The (100) surface of Sr3SiO in Pnma was studied in r2SCAN+rVV10, where its surface IP equals 1.92 eV.
Within r2SCAN+rVV10, the (110) surface of Be2PoTe in I-42d is found to have a surface IP of 5.20 eV.
Within DFT-r2SCAN, the (110) surface of Zn4B6O13 in I-43m (ending in half a plane of B over 2 O, from the bulk band edges) is found to have a surface IP of 7.85 eV.
The (001) surface of VF5 in Pnma (half a layer of F termination above F, from the bulk band edges) was studied in r2SCAN+rVV10, where its surface IP equals 10.85 eV.
The (100) surface of Mg6SnO8 in Fm-3m (ending in O over Mg4O2, from the bulk band edges) was studied in DFT-HSE06, where its surface IP equals 6.52 eV.
The (10-10) surface of CaAl12Si4O27 in P-3 (O termination above AlO, O and O, from the bulk band edges) was studied in DFT-HSE06, where its surface IP equals 8.98 eV.
Within DFT-r2SCAN, the (110) surface of MgSc4(SH)2S6 in Imm2 is found to have a surface IP of 6.09 eV.
The (001) surface of Ba2YAlO5 in P2_1/c (O termination above O and Ba, from the bulk band edges) was studied in DFT-HSE06, where its surface IP equals 6.22 eV.
The (001) surface of BaYF5 in C2/c (F termination above F and BaYF, from the bulk band edges) was studied in DFT-HSE06, where its surface IP equals 9.87 eV.
Within DFT-r2SCAN, the (001) surface of KInH4 in Pnma is found to have a surface IP of 6.44 eV.
Within r2SCAN+rVV10, the (100) surface of SnGeTe2 in Pnma (ending in 2 Te over Sn, from the bulk band edges) is found to have a surface IP of 4.64 eV.
The (11-20) surface of Sm3MnAlS7 in P6_3 (half a layer of S termination above S (out of SmS2), Sm, SmS (out of SmS2), half a layer of S and Sm, from the bulk band edges) was studied in DFT-r2SCAN (remark: 4f levels left out), where its surface IP equals 5.94 eV.